MgO (Fm-3m), Ti on Mg's site next to a vacancy of O / PBE0 / (+3/+2) triple donor level above the valence band: 2.88 eV / (+2/+1) double donor level above the valence band: 3.53 eV / (+1/0) donor level above the valence band: 4.99 eV / (0/-1) acceptor level above the valence band: 6.67 eV
barium tellurite (P21/m, no. 11), native Ba interstitial (Ba_i) / HSE06 (remark: further charges may be stable) / (+2/+1) double donor level above the valence band: 3.22 eV / (+2/+1) double donor level below the conduction band: 0.67 eV
B-Nb2O5 (C2/c), S on O's site, site 8f at 0.11 0.45 0.97 / DD-RSH-CAM (remark: further charges may be stable) / (+4/0) transition level above the valence band: 3.37 eV / (+4/0) transition level below the conduction band: 1.54 eV
Bi2BaO6 (P-31m, no. 162), native Bi interstitial (Bi_i) / DD-RSH-CAM / (+3/+1) transition level above the valence band: 3.14 eV / (+3/+1) transition level below the conduction band: 1.05 eV
ferroelectric orthorhombic hafnium(IV) oxide, La dopant on a Hf site next to a F dopant on an O site (LaHf–FO) / r2SCAN / (+1/0) donor level above the valence band: 0.00 eV / (0/-2) transition level above the valence band: 4.68 eV
Ba2BN2F (Pnma), F on N's site, site 4c at 0.31 0.25 0.74 / DD-RSH-CAM / (+2/0) transition level above the valence band: 1.71 eV / (+2/0) transition level below the conduction band: 3.13 eV / (0/-1) acceptor level above the valence band: 4.18 eV / (0/-1) acceptor level below the conduction band: 0.66 eV / (-1/-2) double acceptor level above the valence band: 4.52 eV / (-1/-2) double acceptor level below the conduction band: 0.32 eV
GaYS3 (Ama2, no. 40), interstitial H (H_i) / HSE06 / (+1/-1) transition level above the valence band: 2.15 eV / (+1/-1) transition level below the conduction band: 0.70 eV
CdP4 (P21/c), Ge on P's site, site 4e at 0.4 0.6 0.1 / HSE06 / (0/-1) acceptor level above the valence band: 0.00 eV / (0/-1) acceptor level below the conduction band: 1.03 eV
YAlTeO6 (P-31c), Mg on Y's site / r2SCAN with HSE06 band edges (remark: further charges may be stable) / (0/-1) acceptor level above the valence band: 1.50 eV / (0/-1) acceptor level below the conduction band: 4.14 eV
kesterite SnBeCu2Se4, Sn-on-Cu antisite (SnCu), 2c (0, 0.5, 0.25) / HSE06 (remark: further charges may be stable) / (+3/+2) triple donor level above the valence band: 0.08 eV / (+3/+2) triple donor level below the conduction band: 1.11 eV / (+2/+1) double donor level above the valence band: 0.27 eV / (+2/+1) double donor level below the conduction band: 0.92 eV / (+1/0) donor level above the valence band: 1.19 eV / (+1/0) donor level below the conduction band: 0.01 eV
NiCa4O6 (R-3c, no. 167), native O interstitial (O_i) / r2SCAN with HSE06 band edges (remark: further charges may be stable) / (+2/+1) double donor level above the valence band: 0.01 eV / (+2/+1) double donor level below the conduction band: 3.03 eV / (+1/0) donor level above the valence band: 0.58 eV / (+1/0) donor level below the conduction band: 2.46 eV
BeHg4Se5 (I-4, no. 82), Li dopant on a Hg site (LiHg) / r2SCAN+rVV10 with HSE06 band edges / (0/-1) acceptor level above the valence band: 0.01 eV / (0/-1) acceptor level below the conduction band: 0.60 eV